We ran r2SCAN+U on TiICl2 (C2/m) and found that its unit cell volume (Z = 4) is 485.6 Å³ and its volume per atom is 30.35 Å³. When NiAlF6 (R-3) is calculated with DFT (r2SCAN), the unit cell volume (hexagonal axes, 24 atoms) is 259.6 Å³. When Zr₂CN (P4/nmm) is calculated with DFT (PBEsol), the unit cell volume (Z = 2) is 98.30 Å³. When B19 TiPd is calculated with HSE12, the unit cell volume is 61.23 Å³, the number of atoms in the cell is 4 and the volume per atom is 15.31 Å³. We ran DFT (PBE) on the Sr-Pt-Sn compound SrPtSn₃ (I4mm) and found that its unit cell volume is 270.1 Å³ and its number of atoms in the cell is 10. We ran PET-OMat-S (machine-learned potential) on Ca₂TeSe (P4/mmm) and found that its unit cell volume is 119.2 Å³, its number of atoms in the cell is 4 and its volume per atom is 29.80 Å³. We ran DFT (PBEsol) on BaZrO₂Cl₂ (P4mm) and found that its unit cell volume is 112.1 Å³ and its number of formula units Z is 1. We ran DFT (r2SCAN) on tin tungstate (Pnna) and found that its unit cell volume (24 atoms) is 331.0 Å³. When HfSnSe₄ (hafnium tin selenide) (Cm) is calculated with r2SCAN+D3(BJ), the unit cell volume is 311.9 Å³ and the number of formula units Z is 2. When VNbCB (R3m) is calculated with MACE-MPA-0 (machine-learned potential), the unit cell volume (hexagonal axes, 12 atoms) is 127.4 Å³. When perovskite-type YRh3B (Pm-3m) is calculated with DFT (r2SCAN), the unit cell volume (5 atoms) is 72.80 Å³ and the volume per atom is 14.56 Å³. When the Pd-Co-In compound Pd₂Co₃In₃ (P-62m) is calculated with DFT (PBEsol), the unit cell volume is 128.4 Å³ and the number of formula units Z is 1.